Task: estimate the r²SCAN+SOC result for NbPd (space group C2/m).
Answer: volume of the unit cell (Z = 4) 131.3 Å³ and volume per atom 16.42 Å³

Task: estimate the r²SCAN result for tetragonal Hf2 Nb2 Rh1 (space group No. 139).
Answer: volume of the unit cell (Z = 2) 182.8 Å³ and volume per atom 18.28 Å³

Task: estimate the PBEsol result for Nb6Co5Rh (space group C2/m).
Answer: volume of the unit cell 334.2 Å³, number of atoms in the cell 24 and volume per atom 13.92 Å³

Task: estimate the r²SCAN result for rhombohedral Cl8 Mn3 Na2 (space group No. 166).
Answer: volume of the unit cell (hexagonal axes) 935.2 Å³, number of atoms in the cell 39 and volume per atom 23.98 Å³

Q: What does r²SCAN give for ZrRhCuSi2 (space group F222)?
A: The volume of the unit cell (20 atoms) is 294.7 Å³.

Task: estimate the r²SCAN result for orthorhombic Al5 Ba1 Cu1 Pt1 (space group No. 44).
Answer: volume of the unit cell 309.0 Å³ and number of atoms in the cell 16

Q: What does LDA give for trigonal Al1 Ga2 P3 (space group No. 156)?
A: The volume of the unit cell is 240.9 Å³, the number of atoms in the cell is 12 and the volume per atom is 20.08 Å³.

Task: estimate the r²SCAN result for tetragonal In5 Ni1 Sc1 (space group No. 123).
Answer: volume of the unit cell (7 atoms) 148.5 Å³